formula	space group	functional	result
Y2ScZrAs4	P2/m	DFT-r2SCAN	elastic constant C<sub>44</sub> 80.2 GPa; elastic constant C<sub>55</sub> 80.0 GPa; elastic constant C<sub>66</sub> 63.8 GPa; elastic constant C<sub>15</sub> -22.2 GPa; elastic constant C<sub>25</sub> 22.1 GPa; elastic constant C<sub>35</sub> -0.5 GPa
Nd<sub>2</sub>Si<sub>2</sub>O<sub>7</sub>	#14	DFT-r2SCAN	elastic constant C<sub>46</sub> 18.5 GPa
Sr<sub>6</sub>NiAu<sub>2</sub>	#148	DFT-r2SCAN	elastic constant C<sub>11</sub> 28.2 GPa; elastic constant C<sub>12</sub> 10.1 GPa; elastic constant C<sub>13</sub> 11.9 GPa; elastic constant C<sub>33</sub> 30.8 GPa; elastic constant C<sub>44</sub> 9.4 GPa; elastic constant C<sub>14</sub> 1.8 GPa
Ti2CuGa3	Cm	DFT-r2SCAN	elastic constant C<sub>46</sub> -6.2 GPa
SrCuOSe	#186	DFT-r2SCAN	elastic constant C<sub>11</sub> 102 GPa; elastic constant C<sub>12</sub> 57.5 GPa; elastic constant C<sub>13</sub> 44.1 GPa; elastic constant C<sub>33</sub> 78.4 GPa; elastic constant C<sub>44</sub> 25.6 GPa
C<sub>7</sub>H<sub>7</sub>NO<sub>3</sub>	#2	r²SCAN+rVV10	elastic constant C<sub>45</sub> -9.1 GPa; elastic constant C<sub>46</sub> 0.8 GPa; elastic constant C<sub>56</sub> -3.2 GPa
Ca<sub>2</sub>AuGa<sub>2</sub>	#12	DFT-r2SCAN	elastic constant C<sub>44</sub> 32.3 GPa; elastic constant C<sub>55</sub> 22.1 GPa; elastic constant C<sub>66</sub> 28.7 GPa; elastic constant C<sub>15</sub> -3.2 GPa; elastic constant C<sub>25</sub> 6.9 GPa; elastic constant C<sub>35</sub> 5.0 GPa
Sc4BiSe2	Cmcm	DFT-r2SCAN	elastic constant C<sub>44</sub> 28.8 GPa; elastic constant C<sub>55</sub> 37.8 GPa; elastic constant C<sub>66</sub> 57.3 GPa
C6H8CdI2N4	C2/c	r²SCAN+rVV10	elastic constant C<sub>11</sub> 27.2 GPa; elastic constant C<sub>12</sub> 5.4 GPa; elastic constant C<sub>13</sub> 11.6 GPa; elastic constant C<sub>22</sub> 22.2 GPa; elastic constant C<sub>23</sub> 11.0 GPa; elastic constant C<sub>33</sub> 17.0 GPa
La<sub>3</sub>ZnN<sub>3</sub>	#123	DFT-r2SCAN	elastic constant C<sub>11</sub> 192 GPa; elastic constant C<sub>12</sub> 82.7 GPa; elastic constant C<sub>13</sub> 71.7 GPa; elastic constant C<sub>33</sub> 184 GPa; elastic constant C<sub>44</sub> 62.8 GPa; elastic constant C<sub>66</sub> 75.0 GPa
Nb<sub>5</sub>Ni	#65	DFT-r2SCAN	elastic constant C<sub>11</sub> 252 GPa; elastic constant C<sub>12</sub> 147 GPa; elastic constant C<sub>13</sub> 135 GPa; elastic constant C<sub>22</sub> 265 GPa; elastic constant C<sub>23</sub> 142 GPa; elastic constant C<sub>33</sub> 271 GPa
AgRuSbO<sub>6</sub>	#15	DFT-r2SCAN	elastic constant C<sub>44</sub> 27.0 GPa; elastic constant C<sub>55</sub> 29.2 GPa; elastic constant C<sub>66</sub> 55.1 GPa; elastic constant C<sub>15</sub> 23.7 GPa; elastic constant C<sub>25</sub> 5.8 GPa; elastic constant C<sub>35</sub> 22.9 GPa
Ba2AuZnN	P21/m	r²SCAN+rVV10	elastic constant C<sub>11</sub> 44.9 GPa; elastic constant C<sub>12</sub> 38.6 GPa; elastic constant C<sub>13</sub> 16.8 GPa; elastic constant C<sub>22</sub> 71.5 GPa; elastic constant C<sub>23</sub> 23.2 GPa; elastic constant C<sub>33</sub> 29.0 GPa
NaZn(CO<sub>3</sub>)(OH)	#7	DFT-r2SCAN	elastic constant C<sub>46</sub> 7.2 GPa
Li<sub>5</sub>Ca<sub>9</sub>(BO<sub>3</sub>)<sub>7</sub>F<sub>2</sub>	#1	DFT-r2SCAN	elastic constant C<sub>24</sub> -0.2 GPa; elastic constant C<sub>25</sub> 1.9 GPa; elastic constant C<sub>26</sub> 9.3 GPa; elastic constant C<sub>34</sub> -3.3 GPa; elastic constant C<sub>35</sub> 7.7 GPa; elastic constant C<sub>36</sub> 5.7 GPa
YIrP	#109	DFT-r2SCAN	elastic constant C<sub>11</sub> 200 GPa; elastic constant C<sub>12</sub> 108 GPa; elastic constant C<sub>13</sub> 142 GPa; elastic constant C<sub>33</sub> 260 GPa; elastic constant C<sub>44</sub> 52.0 GPa; elastic constant C<sub>66</sub> 63.4 GPa
KAg<sub>2</sub>FeV<sub>2</sub>O<sub>8</sub>	#147	r²SCAN+U	elastic constant C<sub>15</sub> -3.1 GPa
TiWCo4	F-43m	DFT-r2SCAN	elastic constant C<sub>11</sub> 308 GPa; elastic constant C<sub>12</sub> 183 GPa; elastic constant C<sub>44</sub> 133 GPa
V<sub>6</sub>WRu	#38	DFT-r2SCAN	elastic constant C<sub>11</sub> 287 GPa; elastic constant C<sub>12</sub> 162 GPa; elastic constant C<sub>13</sub> 217 GPa; elastic constant C<sub>22</sub> 366 GPa; elastic constant C<sub>23</sub> 161 GPa; elastic constant C<sub>33</sub> 310 GPa
Pd<sub>6</sub>Cu<sub>5</sub>In	#65	DFT-r2SCAN	elastic constant C<sub>11</sub> 270 GPa; elastic constant C<sub>12</sub> 76.8 GPa; elastic constant C<sub>13</sub> 153 GPa; elastic constant C<sub>22</sub> 270 GPa; elastic constant C<sub>23</sub> 152 GPa; elastic constant C<sub>33</sub> 194 GPa
Ga<sub>3</sub>AsTeSe<sub>2</sub>	#8	r²SCAN+rVV10 and r²SCAN	elastic constant C<sub>44</sub> 36.1 GPa; elastic constant C<sub>55</sub> 23.6 GPa; elastic constant C<sub>66</sub> 16.7 GPa; elastic constant C<sub>15</sub> -9.7 GPa; elastic constant C<sub>25</sub> 3.0 GPa; elastic constant C<sub>35</sub> -13.7 GPa
Ta<sub>12</sub>P<sub>7</sub>	#174	DFT-r2SCAN	elastic constant C<sub>11</sub> 355 GPa; elastic constant C<sub>12</sub> 167 GPa; elastic constant C<sub>13</sub> 165 GPa; elastic constant C<sub>33</sub> 390 GPa; elastic constant C<sub>44</sub> 149 GPa
CsVO3	Pbcm	DFT-r2SCAN	elastic constant C<sub>11</sub> 28.2 GPa; elastic constant C<sub>12</sub> 15.0 GPa; elastic constant C<sub>13</sub> 19.8 GPa; elastic constant C<sub>22</sub> 32.2 GPa; elastic constant C<sub>23</sub> 16.1 GPa; elastic constant C<sub>33</sub> 79.4 GPa
KFeH<sub>4</sub>P<sub>4</sub>O<sub>14</sub>	#2	r²SCAN+U+rVV10	elastic constant C<sub>24</sub> -16.0 GPa; elastic constant C<sub>25</sub> -2.4 GPa; elastic constant C<sub>26</sub> -12.5 GPa; elastic constant C<sub>34</sub> -13.0 GPa; elastic constant C<sub>35</sub> 2.0 GPa; elastic constant C<sub>36</sub> -20.4 GPa
Ba<sub>4</sub>CaAl<sub>5</sub>Sn	#187	DFT-r2SCAN	elastic constant C<sub>11</sub> 67.8 GPa; elastic constant C<sub>12</sub> 13.0 GPa; elastic constant C<sub>13</sub> 20.4 GPa; elastic constant C<sub>33</sub> 64.7 GPa; elastic constant C<sub>44</sub> 22.4 GPa
Ni<sub>3</sub>B	#63	DFT-r2SCAN	elastic constant C<sub>11</sub> 266 GPa; elastic constant C<sub>12</sub> 241 GPa; elastic constant C<sub>13</sub> 210 GPa; elastic constant C<sub>22</sub> 336 GPa; elastic constant C<sub>23</sub> 181 GPa; elastic constant C<sub>33</sub> 318 GPa
C<sub>12</sub>H<sub>14</sub>N<sub>4</sub>NiO<sub>6</sub>	#2	r²SCAN+rVV10	elastic constant C<sub>11</sub> 44.1 GPa; elastic constant C<sub>12</sub> 16.6 GPa; elastic constant C<sub>13</sub> 19.3 GPa; elastic constant C<sub>22</sub> 22.4 GPa; elastic constant C<sub>23</sub> 12.5 GPa; elastic constant C<sub>33</sub> 41.0 GPa
YCoRu	#74	DFT-r2SCAN	elastic constant C<sub>44</sub> 63.3 GPa; elastic constant C<sub>55</sub> 43.1 GPa; elastic constant C<sub>66</sub> 27.5 GPa
SrRu(BO<sub>3</sub>)<sub>2</sub>	#148	DFT-r2SCAN	elastic constant C<sub>15</sub> -16.7 GPa
Na3RhCl6	P-31c	DFT-r2SCAN	elastic constant C<sub>11</sub> 34.8 GPa; elastic constant C<sub>12</sub> 18.9 GPa; elastic constant C<sub>13</sub> 15.8 GPa; elastic constant C<sub>33</sub> 35.3 GPa; elastic constant C<sub>44</sub> 11.4 GPa; elastic constant C<sub>15</sub> 1.2 GPa
FeSi<sub>2</sub>	#12	DFT-r2SCAN	elastic constant C<sub>11</sub> 416 GPa; elastic constant C<sub>12</sub> 128 GPa; elastic constant C<sub>13</sub> 108 GPa; elastic constant C<sub>23</sub> 113 GPa; elastic constant C<sub>33</sub> 318 GPa
La4FeSn8	Pmm2	DFT-r2SCAN	elastic constant C<sub>11</sub> 112 GPa; elastic constant C<sub>12</sub> 35.1 GPa; elastic constant C<sub>13</sub> 39.4 GPa; elastic constant C<sub>22</sub> 104 GPa; elastic constant C<sub>23</sub> 39.2 GPa; elastic constant C<sub>33</sub> 66.8 GPa